DFT results

Ga5NPAs3 (P1), Cm order with 37% unlike pairs
functional: GFN1-xTB (tight binding)
energy relative to the Cm order with 42% unlike pairs: 3.354 meV/atom